* orthorhombic LaAu2Zn4 (space group Cmmm): r²SCAN unscreened free-electron (Drude) plasma energy 5.89 eV, unscreened plasma energy (minimum over polarisation directions) 3.99 eV, lowest plasmon frequency 11.58 eV, −ε′/ε″ (633 nm) 0.33, solar absorptance of an opaque sample 31 %, T_vis of a 10 nm film 21 %
* cubic Pr4As3 (space group I-43d): r²SCAN+rVV10 unscreened free-electron (Drude) plasma energy 2.45 eV, lowest plasmon frequency 14.85 eV, solar absorptance of an opaque sample 56 %, T_vis of a 10 nm film 41 %, ⟨ε2^inter⟩ (800–2500 nm) 18